{"compound": "Sc15Zr21B4C36", "space_group": "Cm", "method": "r²SCAN", "unit-cell volume [Å³]": 1944, "number of formula units Z": 2, "volume per atom [Å³]": 12.79}